Computed values

formula; space group; case; experiment; theory; remark; enthalpy of formation [eV per atom]
cubic NbCoRhCu; No. 216; -; -; DFT (r2SCAN); -; -0.17
orthorhombic CsSnH; No. 40; -; -; BLYP; -; -0.34
tetragonal YbGa2Al2; No. 139; -; -; DFT (r2SCAN); -; -0.43
hexagonal SrHgBi; No. 186; -; -; optB88-vdW; doubtful: it includes the strain energy of another functional's geometry; -0.56
tetragonal Ba2AgInO4; No. 123; -; -; DFT (r2SCAN); -; -2.06
TiO; P-62m; no spin; TiO (α): formation enthalpy = -519 kJ/mol, or -2.69 eV/atom (298 K); r²SCAN+U; -; -2.60
monoclinic Na2Li2IrO4; No. 12; -; -; DFT (LDA); doubtful: it includes the strain energy of another functional's geometry; -1.69
tetragonal CaFe4Al8; No. 139; -; -; DFT (r2SCAN); -; -0.30
cubic U3Cu3Sn4; No. 220; -; -; DFT (r2SCAN); -; -0.25
L12 TiAl3; Pm-3m; -; TiAl3 (I4/mmm): formation enthalpy = -34 kcal/mol; MS-PBEl; doubtful: it includes the strain energy of another functional's geometry; -0.37
orthorhombic CsLu7S11; No. 64; -; -; PBE0; -; -2.23
orthorhombic Rb2Pu2F7; No. 65; -; -; r²SCAN+U; -; -3.58
Li7W5O16; P1; -; -; r²SCAN+U; -; -2.23
trigonal Hf3TaAl2C2; No. 156; -; -; DFT (r2SCAN); -; -0.72
Pd4Se; P-421c; -; -; DFT (r2SCAN); -; -0.17
Bi2FeO5; Cmc21; -; -; r²SCAN+U+rVV10; -; -1.30
triclinic Mn2OF2; No. 1; -; -; r²SCAN+U; -; -2.51
trigonal TlSrUBr6; No. 163; -; -; r²SCAN+U; -; -1.81
Ca3Sb; P-3m1; -; -; DFT (r2SCAN); -; -0.61
triclinic SbAsO4; No. 2; -; -; r²SCAN+rVV10; -; -1.40
triclinic Li2PbOsCl8; No. 2; -; -; r²SCAN+rVV10; -; -1.30
Zn3FeO4; Amm2; -; -; r²SCAN+U; -; -1.61
cubic MgPt6Cu; No. 225; -; -; rSCAN; -; -0.37
orthorhombic Rb2KGeBr5; No. 36; -; -; r²SCAN+rVV10; -; -1.51